Computed values

Be4Te3Se [#115] / r2SCAN / max. polar LO freq. 531 cm-1
RbNaS [#129] / r²SCAN+rVV10 / net magnetic moment μ 0.00 μB/atom
EuCuGa3 [#107], (100) face, film 4.2 angstroms in thickness / HISS (remark: not the ground state) / computed bandgap 0.00 eV
Ga8As7P [#216] / HSE06+SOC / Seebeck coefficient at zero doping and 900 K with 1/τ(E) ∝ DOS(E) -760 uV/K
MoSbO5 [#14] / r²SCAN+U / VB1–VB2 splitting in the spin channel of the VBM 0.00 eV
Mg2CdZn2Te5 [#119] / r²SCAN+rVV10 and r²SCAN (remark: signs depend on the cell's orientation) / piezoelectric constant d15 -3.6 pC/N / piezoelectric constant d31 -1.0 pC/N
Ti2CoPt [#10] / r2SCAN / ⟨q_Bader⟩(Ti) 1.38 e / ⟨q_Bader⟩(Co) -1.23 e / ⟨q_Bader⟩(Pt) -1.52 e
Sn3BiSbSe6 [P312] / PET-OMAD-S (machine-learned potential) / enthalpy of formation -0.33 eV per atom
Ca2TaVO6 [#14] / r²SCAN+U / effective electron mass at 2° to the ab-plane normal 1.2 m_0 / effective electron mass in the b direction 1.9 m_0 / me* at 2° from a 2.0 m_0
C5H6O6U [#14] / HSE06 / computed minimum direct band gap 4.66 eV / computed electronic band gap Eg with SOC included 4.41 eV / computed SOC-corrected minimum direct gap 4.41 eV
Rh4IrPt4 [#139] / r2SCAN / elastic constant C11 453 GPa / elastic constant C12 186 GPa / elastic constant C13 227 GPa / elastic constant C33 421 GPa / elastic constant C44 155 GPa / elastic constant C66 106 GPa
RuPS [#14], P vacancy / DD-RSH-CAM (remark: further charges may be stable) / (+1/0) charge transition level above the VBM 0.26 eV / (+1/0) charge transition level below the CBM 0.78 eV / (0/-1) charge transition level above the VBM 0.58 eV / (0/-1) charge transition level below the CBM 0.46 eV
Ca3Cu9Ga2 [#71] / r2SCAN / imaginary part of the interband dielectric function at 0.5 eV 87 / imaginary part of the interband dielectric function at 0.75 eV 45 / imaginary part of the interband dielectric function at 1 eV 31 / imaginary part of the interband dielectric function at 1.25 eV 20 / imaginary part of the interband dielectric function at 1.5 eV 14 / imaginary part of the interband dielectric function at 2 eV 9.5
scheelite-type SrMoO4 [I41/a], Sr vacancy, in the growth that favours it most / r²SCAN with HSE06 band edges (remark: further charges may be stable) / formation energy at the VBM for charge state +2 2.81 eV / formation energy at the VBM for charge state +1 3.38 eV / formation energy at the VBM for charge state 0 4.37 eV / formation energy at the VBM for charge state -1 5.54 eV / formation energy at the VBM for charge state -2 7.02 eV
CaGd2Te4 [#10] / r²SCAN+rVV10 / average volume per atom 34.7 Å3/atom
Pt(001) on Al2O3(01−12) (corundum structure) / r²SCAN+rVV10 (remark: this method failed a lab check: a work of adhesion's change between two substrates) / W_sep 1.47 J m-2 / Wad (capped at 2γ_metal) 1.47 J m-2 / wetting angle θ 114 °; vs experiment: Pt on Al2O3 (α): work of adhesion = 2.16 J/m² ((0001) face, liquid metal, sessile drop)
Sr8P5F [#1] / HSE06 / computed bandgap 1.54 eV
1T-HfSe2 [P-3m1], O on Se's site, in the growth that favours it most / r²SCAN+rVV10 with HSE06 band edges / formation energy at the VBM for charge state 0 0.63 eV
Cr2NiPd8 [#12] / r2SCAN / density of states at the Fermi level 0.87 per eV per atom
glassy S54Ge30As16 / a learned potential / dens. 3.149 g/cm^3 / number density 37.122 atoms/nm³ / average coordination 2.739
Sr2Zn4Ge3Si [#115] / r2SCAN / elastic constant C11 109 GPa / elastic constant C12 52.2 GPa / elastic constant C13 35.9 GPa / elastic constant C33 137 GPa / elastic constant C44 37.6 GPa / elastic constant C66 35.7 GPa
Sn3Si13 [#8] / PBEsol (remark: doubtful: it relaxed to a cell whose proportions differ from the given one's by over 8%) / computed HOMO-LUMO energy gap ΔEHL 0.061 eV
Li3PSe4 [Pmn21] / r2SCAN / static k value 6.9
Al4GaN5 [#119] / OFR2 / me* 0.38 m_0
La5Ag2N2 [Ima2] / r²SCAN+rVV10 / density of states at the Fermi level 0.73 per eV per atom
Mg6NiRh2 [P42/mnm] / r2SCAN / real dielectric function ε1(633 nm) -4.5 / imaginary permittivity ε″ at 633 nm 12
Cd3HgSb4As4 [#160], (0001) biaxial strain, ε = +1.5% / r²SCAN+D3(BJ)+SOC / density of states N(E) averaged over approximately EF ± 0.4 eV 0.377 states/eV per atom / average of the two in-plane principal stresses (tension taken as positive) 1.212 GPa
BaMg2O3 [#164] / HSE06 / computed bandgap 2.79 eV
NiNpMoO6 [#163] / r²SCAN+U / energy above the convex hull 125 meV atom⁻¹ / crystallographic density Dx 7.74 g/cm^3 / energy of formation including the spin-orbit interaction -2.329 eV per atom
GeSeBr2 [#52] / r²SCAN+SOC / energy separation of the spin-split valence bands 0.00 meV / valence-band spin-splitting coefficient α 0.00 eV Å / energy separation of the spin-split conduction bands 0.00 meV / conduction band spin splitting parameter αc 0.00 eV Å
Ti5O9 [P1] / r²SCAN+U / elastic constant C11 287 GPa / elastic constant C12 147 GPa / elastic constant C13 125 GPa / elastic constant C22 317 GPa / elastic constant C23 129 GPa / elastic constant C33 343 GPa
Zr3TaFe8 [#160] / r2SCAN / density of states at the Fermi level 0.62 per eV per atom